Simulation summary

| Compound | Symmetry | Theory | Result |
|---|---|---|---|
| L10 IrMn | P4/mmm | hybrid DFT (HSE06) | total magnetization 0.00 μB per formula unit |
| MnNiCu2 | I-4m2 | DFT (r2SCAN) | magnetic moment 4.4 μB per formula unit |